First-principles data

Calculations on Sc4Ga3Si5 (scandium gallium silicide) in #8 with GGA-PBEsol yield a lowest optical-branch frequency at the BZ center (negative for an imaginary mode) of 96.74 1/cm.

Calculations on ordered Sr0.5Ca0.5AuGa in #164 (uniaxial strain ∥ [1-100]: +0.75%) with GGA-PBEsol yield a lowest optical-branch frequency at the BZ center (negative for an imaginary mode) of 56.99 1/cm.

Calculations on K2TlAsCl6 in R3 (+1.6% biaxial strain in the (11-20) plane, other dimensions held) with MACE-MPA-0 (machine-learned potential) yield a lowest optical-branch frequency at the BZ center (negative for an imaginary mode) of 32.35 1/cm.

With r²SCAN, we obtain for CoN in F-43m (-3% uniaxial strain along [110]) a lowest optical-branch frequency at the BZ center (negative for an imaginary mode) of 633.0 1/cm.

With GGA-PBEsol, we obtain for the La-Au-Zn-Ga compound LaAuZnGa2 in #119 a lowest optical-branch frequency at the BZ center (negative for an imaginary mode) of 35.80 1/cm.

Calculations on UReB3 (uranium rhenium boride) in #194 (uniaxial strain ∥ [11-20]: +1.6%) with r²SCAN yield a lowest optical-branch frequency at the BZ center (negative for an imaginary mode) of 120.4 1/cm.

With GGA-PBEsol, we obtain for Rb5TlC2O6F2 in Pm a lowest optical-branch frequency at the BZ center (negative for an imaginary mode) of -62.70 1/cm, a ⟨ε∞⟩ of 2.700 and a static refractive index n(0) averaged over directions of 1.643.

Calculations on K3OsS4 in I4/mmm with MACE-MPA-0 (machine-learned potential) (remark: doubtful: it relaxed to a cell whose proportions differ from the given one's by over 8%) yield a lowest optical-branch frequency at the BZ center (negative for an imaginary mode) of -53.77 1/cm.